crystal & space group & method & result \\
\hline
orthorhombic Sc2Co2Zn & Immm, orthorhombic & r²SCAN & unit cell volume 155.8 Å³; number of atoms in the cell 10 \\
perovskite gadolinium manganite & - & r²SCAN & unit cell volume (Z = 4) 231.6 Å³ \\
tetragonal MgLaInSiO6 & I-4, tetragonal & PBEsol & unit cell volume (20 atoms) 210.1 Å³; volume per atom 10.50 Å³ \\
orthorhombic YSn2 & Cmcm, orthorhombic & MACE-MPA-0 (machine-learned potential) & unit cell volume (12 atoms) 318.0 Å³; volume per atom 26.50 Å³ \\
GeScSbSe4 & I-4m2 & PET-OMat-S (machine-learned potential) & unit cell volume 356.6 Å³; number of formula units Z 2 \\
zinc blende magnesium monosulfide & - & BEEF-vdW & unit cell volume 186.1 Å³; number of formula units Z 4 \\
BaLaFeTiO6 & Pma2 & HSE06 & unit cell volume 246.8 Å³; number of formula units Z 2 \\
tetragonal Ba3SrIn4N4 & I4mm, tetragonal & HSE06 & unit cell volume 556.3 Å³; number of formula units Z 2; volume per atom 23.18 Å³ \\
tetragonal Hf2TiSiO8 & I-4m2, tetragonal & LAK & unit cell volume (Z = 2) 277.6 Å³ \\
hexagonal SrCa4 & P63/mmc, hexagonal & r²SCAN+rVV10 & unit cell volume (10 atoms) 452.0 Å³ \\
cubic barium metastannate & Pm-3m, cubic & PBEsol & unit cell volume (Z = 1) 70.34 Å³; volume per atom 14.07 Å³ \\
VWO5 & I4mm & r²SCAN & unit cell volume (Z = 2) 231.7 Å³ \\
trigonal Zr4CSb2P & P-3m1, trigonal & PET-OMat-S (machine-learned potential) & unit cell volume (Z = 1) 157.4 Å³ \\
monoclinic CsYW2O8 & C2/c, monoclinic & r²SCAN & unit cell volume (48 atoms) 660.0 Å³ \\
orthorhombic PtNi3 & Cmmm, orthorhombic & PW91 & unit cell volume 98.23 Å³; number of atoms in the cell 8 \\
monoclinic Y3ZrTi2N6 & C2/m, monoclinic & r²SCAN & unit cell volume 293.8 Å³; number of formula units Z 2 \\
SnAu2Sb & Pm & r²SCAN & unit cell volume (Z = 1) 89.97 Å³ \\
tetragonal LiBaTlSb2 & I-4m2, tetragonal & LDA & unit cell volume 287.6 Å³; number of atoms in the cell 10; volume per atom 28.76 Å³ \\
Ba3SiSe5 & I4/mcm & mBEEF & unit cell volume (Z = 4) 1127 Å³ \\
rhombohedral BaCa2SeO6 & R-3, rhombohedral & r²SCAN & unit cell volume (hexagonal axes) 427.0 Å³; number of atoms in the cell 30; volume per atom 14.23 Å³ \\
Cs7Mo3O13 & P21/m & r²SCAN+U & unit cell volume 1110 Å³; number of atoms in the cell 46; volume per atom 24.13 Å³ \\
hexagonal La5Ge3 & P63/mcm, hexagonal & vdW-DF-cx & unit cell volume (Z = 2) 466.9 Å³ \\
tetragonal CsHfSb & P4/nmm, tetragonal & PBEsol & unit cell volume (6 atoms) 259.4 Å³ \\
Ga4AlN2P3 & R3m & r²SCAN & unit cell volume (hexagonal axes, 30 atoms) 490.3 Å³; volume per atom 16.34 Å³ \\
orthorhombic Rb2Pd3US6 & Fmmm, orthorhombic & r²SCAN & unit cell volume (96 atoms) 2440 Å³ \\
rhombohedral GST-124 (GeSb2Te4) & R-3m, rhombohedral & SevenNet-l3i5 (machine-learned potential) & unit cell volume (hexagonal axes, Z = 3) 643.2 Å³ \\
tetragonal Fe3CoAl6 & P4/mmm, tetragonal & r²SCAN & unit cell volume (Z = 1) 122.9 Å³; volume per atom 12.29 Å³ \\
monoclinic Nb5TcNi2B6 & Cm, monoclinic & r²SCAN & unit cell volume (28 atoms) 306.3 Å³ \\
orthorhombic Cu2Fe2Co2SnGe3 & Pmm2, orthorhombic & PBEsol & unit cell volume 130.8 Å³; number of atoms in the cell 10; volume per atom 13.08 Å³ \\
monoclinic ThN2H2 & P21/m, monoclinic & r²SCAN+rVV10 & unit cell volume 240.0 Å³; number of formula units Z 4; volume per atom 12.00 Å³ \\
σ-Ta2Al & P42/mnm, tetragonal & vdW-DF3-opt2 & unit cell volume 506.1 Å³; number of formula units Z 10 \\
monoclinic Hf3ZrTi4Si8 & Pm, monoclinic & PET-OMat-S (machine-learned potential) & unit cell volume (16 atoms) 258.9 Å³ \\